[r²SCAN] D019 Fe3Sn: R(450 nm) = 53 %, R(550 nm) = 52 %, R(633 nm) = 51 %, R(650 nm) = 51 %
[r²SCAN+rVV10 with HSE06 band edges] 2H-MoS2, substitutional arsenic impurity at the molybdenum site (As(Mo)): trap level Et − Ev (0/-) = 0.37 eV, trap depth Ec − Et (0/-) = 1.10 eV, trap level Et − Ev (-/2-) = 1.38 eV, trap depth Ec − Et (-/2-) = 0.10 eV
[r²SCAN] La2ZrRh4Sb3 in P-4m2: Zr quadrupolar coupling magnitude = 34.3 MHz, max. NQR freq. (Zr) = 10.3 MHz
[HSE] Pt(001)/GaAs(001) interface with Te on the As site, 1.56×10¹⁴ per cm² (remark: a lone dopant may differ; an idealized interface; the same calculation in r2SCAN failed its lab check on Si and Ge): Schottky barrier height for electrons = 0.87 eV, Schottky barrier height to p-type material, φBp = 0.48 eV
[HSE] CsRbOsO2F4 in Cm (remark: doubtful: it includes the strain energy of another functional's geometry): energy of mixing ΔE_mix (reference states: Rb2OsO2F4 and Cs2OsO2F4, both in space group C2/m) = 5.028 meV atom⁻¹
[MS1] Ge4 Pd3 Sr2 Zn1 in P-4m2, no. 115: heat of formation = -0.68 eV per atom
[r²SCAN with HSE06 band edges] ferroelectric LiNbO3 in R3c, Na on Li's site: unpaired electron count at charge +4 = 0.00, unpaired electron count at charge +3 = 1, unpaired electron count at charge +2 = 0.00, unpaired electron count at charge 0 = 0.00
[r²SCAN] La2MgIrO6 in P21/c: volume dependence of the magnetic moment, ∂ln m/∂ln V = 0.43, hydrostatic bulk modulus = 158 GPa